{"formula": "AgSe2Y", "sg": "C2/m, #12", "case": "+1% isotropic strain within the (010) plane", "xc": "r²SCAN", "longest distance from Y to its first shell of neighbours [Å]": 2.906, "strain normal to the (010) plane [%]": -0.627}
{"formula": "CdIn6Y3Zn2", "sg": "C2/m, #12", "case": "under uniaxial strain of +1% in the [010] direction", "xc": "r²SCAN", "longest distance from Y to its first shell of neighbours [Å]": 3.228, "mean transverse strain [%]": -0.213}